DFT results

When alpha-PbO2-type germanium dioxide is calculated with r2SCANh, the volume of the conventional unit cell is 108.2 Å³ and the number of atoms in the cell is 12.
We ran GGA-PBEsol on CsRb5Au2Br4 (C2/m, #12) and found that its unit cell volume is 990.5 Å³ and its number of formula units Z is 2.